Calculated properties

EuFe4Cm3O12 (No. 6) by r²SCAN+U → conduction-band effective mass at 7° from the normal to the (001) plane 11 m0, electron m* at 7° relative to the a axis 18 m0
Zr2Ir5Sn (No. 55) by r2SCAN → density of states at the Fermi level 0.34 per eV per atom